| Formula | Space group | Functional | Remark | Result |
|---|---|---|---|---|
| GaLaF₆ | Fm-3m | HSE06 hybrid DFT | - | unit-cell volume 602.9 Å³; number of formula units Z 4 |
| AlLiCu₄ | C2/m | vdW-DF2 | - | unit-cell volume (12 atoms) 162.4 Å³ |
| NiMn2S4 | C2/m | GGA-PBEsol | not the ground state | unit-cell volume (Z = 2) 186.7 Å³ |
| Zr₃LiO₆ | Cm | GGA-PBEsol | - | unit-cell volume 248.4 Å³; number of formula units Z 2 |